{"compound": "rubidium lithium iron fluoride Rb2LiFeF6", "space_group": "Fm-3m", "method": "r²SCAN + SOC", "magnetic anisotropy constant [MJ/m³]": -0.040, "magnetic anisotropy energy [meV per magnetic atom]": -0.034}
{"compound": "La-Co-Ga compound La5Co2Ga", "space_group": "I4/mcm", "method": "DFT-r2SCAN", "electrons per atom (filled shells, Ga 4s)": 1.2, "band centre from the Fermi level (filled shells, Ga 4s) [eV]": -5.80, "electrons per atom (filled shells, Ga 4p)": 2.2, "band centre from the Fermi level (filled shells, Ga 4p) [eV]": -1.14}
{"compound": "4H-carborundum", "system": "Cr_i migration, q=0", "method": "DFT-HSE06", "remark": "At the highest saddle the closed shell isn't the lowest electronic state; If the spin changes on the way, to 2 unpaired electrons, the barrier in r2SCAN in the smaller cell could be as low as 3.01 eV; If the spin changes on the way, to 4 unpaired electrons, the barrier in r2SCAN could be as low as 2.60 eV; If the spin changes on the way, to 4 unpaired electrons, the barrier in HSE06 could be as low as 2.50 eV; this method missed its lab check", "migration barrier (within the (0 0 1) plane) [eV]": 3.50}
{"compound": "barium copper sulfide BaCu3S3", "space_group": "R-3", "system": "neutral sulfur vacancy defect, 28 atoms per supercell", "method": "DFT-r2SCAN", "mean outward shift of the defect site's first shell of neighbours [Å]": 0.625, "largest shift of a host atom [Å]": 0.779}
{"compound": "barium zinc sulfide BaZnS2", "space_group": "Pnma", "system": "free holes", "method": "r²SCAN + SOC", "Seebeck coefficient at 600 K (doping 1e+18 per cm³) [μV/K]": 623, "Seebeck coefficient at 600 K (doping 1e+19 per cm³) [μV/K]": 425, "Seebeck coefficient at 600 K (doping 1e+20 per cm³) [μV/K]": 234, "Seebeck coefficient at 600 K (doping 1e+21 per cm³) [μV/K]": 78}
{"compound": "Sr-Ni-Sn compound SrNi2Sn", "space_group": "R-3m", "method": "DFT-r2SCAN", "calculated band gap with spin-orbit coupling [eV]": 0.00}
{"compound": "strontium cobalt ruthenium oxide Sr6CoRu2O12", "space_group": "C2/m", "method": "r²SCAN+U and PBEsol+U", "static permittivity": 21}
{"compound": "C26H34N2O4S4", "space_group": "P-1", "method": "r²SCAN+rVV10", "distance to the next valence band [eV]": 0.40}